- palladium tin phosphide PdSn3P4 in I-42m, no. 121: SG4 unit cell volume 378.2 Å³, number of formula units Z 2
- K2Co3Ge5O14 in P-1, no. 2: PBE+U unit cell volume 334.8 Å³, number of atoms in the cell 24, volume per atom 13.95 Å³
- molybdenum iron silicide MoFe3Si2 in P4/mmm, no. 123: SevenNet-l3i5 (machine-learned potential) volume of the conventional unit cell (6 atoms) 71.08 Å³, volume per atom 11.85 Å³
- Pt-Co-Al compound PtCo4Al5 in P4/m, no. 83: PET-OMat-S (machine-learned potential) unit-cell volume (Z = 1) 122.7 Å³